Simulation summary

Within SCAN, HfNbPd (P4/nmm) is found to have a unit cell volume of 107.2 Å³, a number of formula units Z of 2 and a volume per atom of 17.87 Å³. LiZnP (F-43m) was studied in r2SCANh, where its unit cell volume equals 185.8 Å³, its number of atoms in the cell equals 12 and its volume per atom equals 15.48 Å³. Within PBEsol, TiNi2Sn (Fm-3m) is found to have a unit cell volume of 220.0 Å³ and a number of formula units Z of 4. Within r2SCAN, GaN is found to have a unit cell volume (4 atoms) of 46.76 Å³. Mg2SSe (R3m) was studied in PBEsol, where its unit cell volume (hexagonal axes) equals 291.3 Å³ and its number of atoms in the cell equals 12. Within r2SCAN+D3(BJ)-ATM, CaInO2Cl (C2/m) is found to have a unit cell volume (Z = 4) of 358.4 Å³ and a volume per atom of 17.92 Å³. Within r2SCAN+rVV10, BaTi4Se8 (R-3m) is found to have a unit cell volume (hexagonal axes, Z = 3) of 1054 Å³. NbBe12 (I4/mmm) was studied in r2SCAN, where its unit cell volume (26 atoms) equals 225.2 Å³. Ca2RuO4 (Pbca) was studied in r2SCAN, where its unit cell volume (Z = 4) equals 356.7 Å³. CdCl2 (P-3m1) was studied in rev-vdW-DF2, where its unit cell volume equals 75.31 Å³ and its number of atoms in the cell equals 3. Zr5Ge3 (P6_3/mcm) was studied in revPBE+D3, where its unit cell volume equals 304.2 Å³ and its number of atoms in the cell equals 16. Within PBE+D4, BaLaBi (I4/mmm) is found to have a unit cell volume of 469.8 Å³ and a number of formula units Z of 4. InTe (P63/mmc) was studied in PBE+D3, where its unit cell volume equals 122.7 Å³ and its number of atoms in the cell equals 4. MgLa2Zn (Fm-3m) was studied in MS0, where its unit cell volume equals 451.3 Å³ and its number of formula units Z equals 4. B2 NiGa was studied in MS2, where its unit cell volume equals 23.64 Å³ and its number of atoms in the cell equals 2. Within HSE06, CoPtNi2 (P4/mmm) (remark: doubtful: it relaxed to a cell whose proportions differ from the given one's by over 8%) is found to have a unit cell volume of 51.33 Å³, a number of formula units Z of 1 and a volume per atom of 12.83 Å³. Within PBEsol, cubic Laves phase HfNi2 is found to have a unit cell volume (Z = 8) of 319.9 Å³. Within WC, CuTiO2 (R-3m) is found to have a unit cell volume (hexagonal axes) of 131.8 Å³ and a number of atoms in the cell of 12. Within r2SCAN+U, Na2Fe2GeO6 (P4_3) is found to have a unit cell volume of 651.2 Å³ and a number of atoms in the cell of 44. Within SCAN, LaRu2GeP (I4mm) is found to have a unit cell volume of 177.1 Å³ and a number of formula units Z of 2. Mg2NiGe2 (C2/m) was studied in r2SCAN, where its unit cell volume (Z = 4) equals 335.8 Å³. vacancy-ordered double perovskite Cs2PtI6 was studied in r2SCAN+rVV10, where its unit cell volume equals 1454 Å³ and its number of formula units Z equals 4. Within PET-OMat-S (machine-learned potential), CdHg3Te2Se2 (C2) is found to have a unit cell volume of 537.7 Å³, a number of formula units Z of 2 and a volume per atom of 33.60 Å³. Cs6K20NaF27 (Fm-3m) was studied in HSE06, where its unit cell volume (Z = 4) equals 4523 Å³. Pd2PtIn3 (P-3m1) was studied in r2SCAN, where its unit cell volume (6 atoms) equals 105.5 Å³. Mg4Cr3B5 (C2/m) was studied in PBE, where its unit cell volume equals 339.8 Å³, its number of formula units Z equals 2 and its volume per atom equals 14.16 Å³. Cd3ZnSTe3 (R3m) was studied in Stillinger-Weber (force field), where its unit cell volume (hexagonal axes) equals 722.6 Å³, its number of formula units Z equals 3 and its volume per atom equals 30.11 Å³. Ga2ZrSe4 (P6_3/mmc) was studied in HSE06, where its unit cell volume (Z = 2) equals 393.8 Å³. CaCeAlO4 (I4mm) was studied in r2SCAN+U, where its unit cell volume equals 166.6 Å³ and its number of formula units Z equals 2. Within r2SCAN, Al4C2SSe (I-4) is found to have a unit cell volume (16 atoms) of 252.6 Å³ and a volume per atom of 15.79 Å³. Within PBEsol, Hf2PdAg3 (P4mm) is found to have a unit cell volume of 105.4 Å³ and a number of formula units Z of 1. Within SevenNet-0 (machine-learned potential), HfTiSi2 (Pmn2_1) is found to have a unit cell volume (8 atoms) of 128.7 Å³ and a volume per atom of 16.09 Å³.